Computed values

At the r2SCAN+rVV10 with HSE06 band edges level, SrTiO3 (100) with a VN (100) overlayer (remark: this method failed a lab check: a barrier's change between two metals on one substrate) shows a Schottky barrier Φ_n of 0.235 eV and a Schottky barrier Φ_p of 3.10 eV.

At the r2SCAN+rVV10 with HSE06 band edges level, PbZrO3 (001) with a Fe3Si (110) overlayer (remark: this method failed a lab check: a barrier's change between two metals on one substrate) shows a Schottky barrier Φ_n of 0.86 eV and a Schottky barrier Φ_p of 2.68 eV.

According to r2SCAN with HSE06 band edges, a PtGe contact on Ge (110) has a Schottky barrier Φ_n of 0.682 eV and a Schottky barrier Φ_p of -0.0293 eV.

At the r2SCAN+rVV10 with HSE06 band edges level, Ga4GeO8 (20-1) with a Ti2AlN (0001) overlayer (remark: this method failed a lab check: a barrier's change between two metals on one substrate) shows a Schottky barrier Φ_n of 0.49 eV and a Schottky barrier Φ_p of 3.76 eV.